Calculated properties

lutetium oxyhydride (space group #129)
functional: DFT-HSE06
volume of the unit cell (6 atoms): 77.22 Å³

SrNi3O4 (space group Pm-3n)
functional: DFT-PBE
cell volume V (16 atoms): 174.6 Å³

AuBa2O6Sc (space group #225)
functional: MACE-MPA-0 (machine-learned potential)
unit-cell volume: 569.3 Å³
number of formula units Z: 4

Ba3S5Ti (space group #140)
functional: DFT-PBE
volume of the unit cell (36 atoms): 1010 Å³

Pd2MnSn (space group Fm-3m)
functional: BLYP
unit cell volume (Z = 4): 281.3 Å³
volume per atom: 17.58 Å³

Zn3SeS2 (space group Cmc21)
functional: r2SCAN+rVV10
unit cell volume (24 atoms): 488.2 Å³

Ba2IrO4 (space group P2/m)
functional: DFT-PBEsol
cell volume V (7 atoms): 131.1 Å³

CHf2Si (space group #26)
functional: PET-OMAD-S (machine-learned potential)
unit cell volume (8 atoms): 111.0 Å³
volume per atom: 13.88 Å³